| Crystal | Method | Result |
|---|---|---|
| Ba defect in 1e17 cm⁻³ doped Ga19In17N36 of thickness 400 nm | VASP (PBE) | level position in the gap, E_t − E_VBM 0.6657 eV; open-circuit voltage 1.44 V; PCE 17.8 % |
| Ba in GaN | VASP (PBE+U) | level position in the gap, E_t − E_VBM 1.216 eV; nonradiative hole capture barrier 0.321 eV; DLTS peak temperature T_m 579 K; radiative capture coefficient C_n 0.0803 10⁻¹³ cm³/s |
| Al12Ga24N36:Mg | HSE06 with charge correction, and PBE+U band edges corrected to HSE06 | level position in the gap, E_t − E_VBM 0.3995 eV |
| Ca impurity in 200-nm-thick Ga21In15N36 with a doping concentration of 4 × 10¹⁶ cm⁻³ | VASP (PBE+U) | level position in the gap, E_t − E_VBM 0.4558 eV; common logarithm of the dark current -26.3 A/cm² |
| Ca in AlN | HSE06 with charge correction, and PBE+U band edges corrected to HSE06 | level position in the gap, E_t − E_VBM 1.246 eV |
| Hg in 400 nm of Ga18In18N36, doped to 5e16 cm⁻³ | VASP (PBE+U) | level position in the gap, E_t − E_VBM 0.7218 eV; open-circuit voltage 1.28 V |